DFT results

Crystal; Theory; Energy from the start [eV]
HfO2: the (−111) surface of monoclinic HfO2 with 1 Cl, 1 O and 3 H added, structure 59a411; PBEsol; -5.33
InP: the InP(110) surface with 2 O and 1 S added, structure dc6c6b; PBEsol; -2.10
Si: the Si(001) surface with 1 C and 2 H added, and 2 Si removed, structure 93ed4d; PBEsol; -1.28
SiO2: α-quartz with 1 C, 2 O and 1 H added, and 1 Si removed, in charge state +1, structure 3849d6; PBEsol; -1.11
GaN: the GaN(10−10) surface with 2 N and 4 H added, structure 7eecde; r²SCAN; -8.37
C: diamond with 1 C and 3 H added, in charge state +1, structure 24ced7; PBEsol; -0.33
MgO: MgO with 4 H added and 1 Mg removed, in charge state +2, structure 738ef6; PBEsol; -1.36
BN: monolayer hexagonal BN with 3 Si added, structure 661c2a; PBEsol; -6.67
In2O3: In2O3 with 2 Sn added and 3 In removed, in charge state −1, structure fdb4d9; r²SCAN; -0.32
Al2O3: α-Al2O3 with 1 Hf and 1 Mg added, and 3 Al removed, in charge state −1, structure 418f0e; PBEsol; 0.12